Formula, Symmetry, Functional, Remark, Result
HfTaFe4, F-43m, hybrid DFT (HSE06), -, mean density of states in a window of roughly ±0.4 eV centred on EF 0.432 states/eV per atom; near-EF spin polarization 36.86 %; largest single-site spin moment (m_max) 2.922 Bohr magnetons
W2NiC2, Pmm2, DFT (r2SCAN), the magnetic order is undecided, maximum magnetic moment on an individual atom 0.71 Bohr magnetons; magnetization 0.07 T; Fermi-level spin polarization magnitude 15 %; E(lowest non-FM order) − E(FM) 0.0 meV per magnetic atom